We ran r2SCAN+rVV10 on monoclinic C$_{15}$H$_{14}$AuCl$_2$NS$_2$ in C2/c, No. 15 and found that its heat of formation is -0.1 eV atom⁻¹.
When tetragonal CoNi$_3$Ga$_4$Ge$_4$ in I$\bar{4}$2m, No. 121 (-3.6% uniaxial strain along [110], other dimensions held) is calculated with HSE06 hybrid DFT, the DOS within ~0.4 eV of E$_F$ is 0.302 states/eV per atom, the elastic strain energy is 12.58 meV atom⁻¹ and the longitudinal stress in uniaxial tension (+) or compression (−) is -8.083 GPa.
We ran r2SCAN+rVV10 on In6Br5Cl in Immm and found that its distance to the convex hull is 52 meV atom⁻¹, its crystal binding energy relative to isolated atoms is 2.78 eV atom⁻¹ and its ρ$_{calc}$ is 5.25 g/cc.
When orthorhombic Y$_4$SnSbN in Cmcm, No. 63 is calculated with r2SCAN+rVV10, the V$_{zz}$(N) is 4.14 ×10²¹ V/m², the asymmetry parameter of the electric field gradient at N is 0.00, the N quadrupolar coupling magnitude is 2.04 MHz and the N NQR frequency ν$_{NQR}$ (highest line) is 1.54 MHz.
When monoclinic Yb(O$_2$)F$_2$ in C2/m, No. 12 is calculated with r2SCAN+rVV10, the theoretical smallest direct gap is 0.60 eV and the theoretical E$_g$ (with SOC) is 0.22 eV.
We ran r2SCAN meta-GGA on cubic Li$_2$PdSb in F$\bar{4}$3m, No. 216 and found that its bulk modulus B is 73 GPa.
We ran r2SCAN+SOC on Rb3AuGe4 in Pmmn (on the lattice of Cs3AuGe4) and found that its theoretical energy band gap is 1.0 eV.
We ran r2SCAN+rVV10 on Cl4ReSTe in No. 82 and found that its distance to the convex hull is 0.0 meV atom⁻¹, its crystal binding energy relative to isolated atoms is 3.50 eV atom⁻¹, its ρ$_{calc}$ is 4.24 g/cc and its ΔE$_f$ with SOC is -0.792 eV atom⁻¹.
We ran r2SCAN meta-GGA on orthorhombic MoNiPt$_2$ in Pmmm, No. 47 and found that its theoretical energy band gap is 0.0 eV.
We ran HSE06 hybrid DFT on substitutional Se on the Zn site in ZnAl$_2$O$_4$ spinel (1 in 4) and found that its substitutional energy is 6.3 eV.
We ran DFT-LDA on a (001) slab of cubic SrPdSi in P2$_1$3, No. 198 (13.0 Å film) and found that its theoretical energy band gap is 0.0 eV.
When monoclinic NH$_4$V(NH$_3$)O(PO$_4$) in P2$_1$, No. 4 is calculated with r2SCAN+U+rVV10, the elastic stiffness constant C$_{44}$ is 20.4 GPa, the elastic stiffness constant C$_{55}$ is 26.9 GPa, the elastic stiffness constant C$_{66}$ is 32.0 GPa, the elastic stiffness constant C$_{15}$ is 2.4 GPa, the elastic stiffness constant C$_{25}$ is 5.4 GPa and the elastic stiffness constant C$_{35}$ is 7.2 GPa.
When monoclinic Nb$_2$CuAs in P2$_1$/m, No. 11 is calculated with r2SCAN meta-GGA, the number of 4d electrons per niobium atom in filled states is 4.4, the E$_F$-referenced center of mass of the occupied Nb 4d partial DOS is -2.52 eV, the number of 3d electrons per copper atom in filled states is 9.6, the E$_F$-referenced center of mass of the occupied Cu 3d partial DOS is -4.01 eV, the number of 4s electrons per arsenic atom in filled states is 1.5 and the E$_F$-referenced center of mass of the occupied As 4s partial DOS is -12.88 eV.
We ran r2SCAN+rVV10 on orthorhombic Y$_3$ScSb$_2$ in Ibam, No. 72 and found that its (ρλ)_max (worst transport axis) is 75.5 ×10⁻¹⁶ Ω m² and its transport spin polarization P$_t$ is 8 %.
We ran r2SCAN meta-GGA on Np in Pnma and found that its N_6d(E$_F$) of Np in states/(eV·Np atom) is 0.20 and its N_5f(E$_F$) of Np in states/(eV·Np atom) is 1.71.
We ran r2SCAN meta-GGA on orthorhombic La$_6$Sn$_2$Si in Amm2, No. 38 and found that its magnetization is 0.035 T and its spin polarization at the Fermi level is 22 %.
When tetragonal FePd$_6$In in P4/mmm, No. 123 is calculated with r2SCAN meta-GGA, the magnetic moment at the Fe site is 3.58 Bohr magnetons.
We ran B3LYP+SOC on tetragonal MgHgTe$_2$ in P$\bar{4}$m2, No. 115 and found that its theoretical direct band gap is 1.224 eV.
We ran r2SCAN meta-GGA on cubic Zr$_2$FeRh in Fm$\bar{3}$m, No. 225 and found that its heat of formation is -0.4 eV atom⁻¹.
We ran r2SCAN+rVV10 on monoclinic C$_{13}$H$_{11}$Cl$_2$N$_2$Sb in P2$_1$/m, No. 11 and found that its number of 5s electrons per antimony atom in filled states is 1.8, its occupied Sb 5s band center relative to the valence band maximum is -6.71 eV, its number of 5p electrons per antimony atom in filled states is 1.9, its occupied Sb 5p band center relative to the valence band maximum is -2.63 eV, its number of 3p electrons per chlorine atom in filled states is 5.6 and its occupied Cl 3p band center relative to the valence band maximum is -1.47 eV.
We ran r2SCAN+rVV10 on CuPd(110)/B-type pentoxide-type Nb$_2$O$_5$(110) (remark: this method failed a lab check: a work of adhesion's change between two substrates) and found that its ideal work of separation (W$_{sep}$) is 1.12 J/m2, its adhesion work (no more than twice the surface energy of the metal) is 1.12 J/m2 and its angle of contact is 115 °.
We ran r2SCAN meta-GGA on monoclinic LaAg$_2$In$_3$ in C2/m, No. 12 and found that its number of 5d electrons per lanthanum atom in filled states is 2.2, its E$_F$-referenced center of mass of the occupied La 5d partial DOS is -2.12 eV, its number of 4f electrons per lanthanum atom in filled states is 0.1, its E$_F$-referenced center of mass of the occupied La 4f partial DOS is -1.45 eV, its number of 4d electrons per silver atom in filled states is 9.7 and its E$_F$-referenced center of mass of the occupied Ag 4d partial DOS is -5.17 eV.
When a (110) slab of triclinic Sr$_3$Ru$_2$O$_9$ in P$\bar{1}$, No. 2 (O-terminated, with Sr$_2$O$_4$, O and 2 O beneath, from the bulk band edges) is calculated with HSE06 hybrid DFT, the surface IP is 6.0 eV.
When thortveitite-type Sc2Ge2O7 in C2/m is calculated with r2SCAN meta-GGA, the mean atomic volume is 12 Å³/atom.
We ran r2SCAN meta-GGA on tetragonal Ru$_2$TaGe in I4/mmm, No. 139 and found that its heat of formation is -0.4 eV atom⁻¹.
We ran HSE06, corrected for spin-orbit coupling on full-Heusler Ru$_2$HfSn and found that its heat of formation is -0.9 eV atom⁻¹.
We ran r2SCAN with HSE06 band edges on O vacancy in MgZn3O4 in Cm (site 2a at 0.31 0 0.3) (remark: further charges may be stable) and found that its zero-phonon line for electron capture in charge state +1 is 1.56 eV, its lattice reorganization energy λ (e⁻ capture, initial q = +1) is 1.09 eV, its mean phonon energy ħω for electron capture at q = +1 is 28 meV, its lower bound on the Huang–Rhys factor S for electron capture in charge state +1 is 39.4 and its classical barrier for nonradiative electron capture in the +1 charge state is 0.05 eV.
When Ge3SeTe2 in P-3m1 is calculated with DFT (PBEsol) (remark: doubtful: the gap is so narrow that the bands may be inverted), the directional harmonic mean hole mass ⟨1/m$_h$*⟩⁻¹ is 0.021 m₀.
When trigonal Ti$_4$S$_5$Te$_3$ in P3m1, No. 156 (+2.4% uniaxial strain along [11-20]) is calculated with r2SCAN+D3(BJ)-ATM, the DOS within ~0.4 eV of E$_F$ is 0.479 states/eV per atom, the elastic strain energy is 3.603 meV atom⁻¹ and the longitudinal stress in uniaxial tension (+) or compression (−) is 2.276 GPa.
We ran Meep, on r2SCAN on cubic Fe$_6$CoGe in Fm$\bar{3}$m, No. 225 and found that its extinction ratio of the wire grid at 365 nm is 29.0 dB and its WGP transmission T (λ = 365 nm) is 67 %.
We ran r2SCAN meta-GGA on cubic Eu$_3$S$_4$ in I$\bar{4}$3d, No. 220 and found that its heat of formation is -2.2 eV atom⁻¹.
We ran r2SCAN shifted to the HSE06 gap on wurtsalt ZnZrN2 in P3m1 and found that its direct absorption onset at α = 1 μm⁻¹ is 3.94 eV, its theoretical E$_{onset}$ − E$_g$ is 0.73 eV, its direct absorption onset at α = 10 μm⁻¹ is 4.03 eV, its α$_{dir}$(589 nm) is 0.00 per μm and its photovoltaic efficiency limit of a 0.5 μm film from direct optical transitions is 0.0 %.